Computed values

HSE06 gives Ho2SnTe (space group I41/amd) (remark: 4f moments left out) a total magnetic moment of 0.00 μB/formula unit.

r2SCAN+rVV10 gives hexagonal CsTaTe3 (space group P63/mmc) a total magnetic moment of 0.00 μB/formula unit.

PBEsol predicts that tetragonal SmNiFeSn2 (space group I-4m2) (remark: another spin order may be lower) has a total magnetic moment of 7.98 μB/formula unit.

r2SCAN gives orthorhombic AgNb2Se4 (space group Cmce) a total magnetic moment of 0.00 μB/formula unit.

r2SCAN predicts that monoclinic Mn2Fe3Al3 (space group Cm) has a total magnetic moment of 0.00 μB/formula unit.

HISS gives tetragonal Sr2RuZnO6 (space group I4/m) a total magnetic moment of 2.0 μB/formula unit.

r2SCAN predicts that tetragonal CaHoTl2 (space group P4/mmm) (remark: 4f moments left out) has a total magnetic moment of 0.00 μB/formula unit.

PBE predicts that tetragonal MnFe4B2Si (space group I4/mcm) has a total magnetic moment of 8.43 μB/formula unit.

r2SCAN+rVV10 predicts that triclinic LiBi2O5(OH) (space group P1) has a total magnetic moment of 0.00 μB/formula unit.

r2SCAN predicts that trigonal ZrTiInN (space group P-3m1) has a total magnetic moment of 0.00 μB/formula unit.

r2SCAN predicts that orthorhombic La2MgO4 (space group Cmce) has a total magnetic moment of 0.00 μB/formula unit.

r2SCAN predicts that orthorhombic BaAgZnO3 (space group Amm2) has a total magnetic moment of 0.00 μB/formula unit.